Computed values

formula & symmetry & method & remark & result \\
\hline
C20H34N2NiO4P2S4 & P-1 & r2SCAN+rVV10 & - & zz component of the N electric-field-gradient tensor in its principal axis system -6.23 ×10²¹ V/m²; (Vxx − Vyy)/Vzz at the N site 0.12; magnitude of e²qQ/h at the N site 3.08 MHz; highest ν_NQR(N) 2.40 MHz; zz component of the Ni electric-field-gradient tensor in its principal axis system -3.56 ×10²¹ V/m²; (Vxx − Vyy)/Vzz at the Ni site 0.38 \\
Ir3Mo on amorphous HfO2 & - & r2SCAN with HSE06 band edges & a learned potential made the glass; doubtful & p-type barrier height 3.276 eV \\
Ge2WF8 & P-1 & r2SCAN+U+rVV10 & - & m*e (∥ layers) 12 m0; electron effective mass mn* (density of states) 13 m0; effective density of states in the conduction band at 300 K 1.1e+21 cm⁻³; energy of the next same-spin conduction band above the lowest conduction band 0.89 eV; hole effective mass mh* 31 m0; hole effective mass parallel to the layers 27 m0 \\
glassy Ge25As17Te14Se44 (at.%) & - & r2SCAN+rVV10 & a learned potential made the glass; this method failed its lab check; its conductivities tend to be low & κAF(300 K) 0.144 W/m-K; thermal diffusivity D at T = 300 K 0.112 mm²/s \\